Calculated properties

Within r2SCAN, Zn2HgSSe2 (Cm) is found to have a mean distance from the Hg site to its 4 nearest neighbours of 2.636 Å.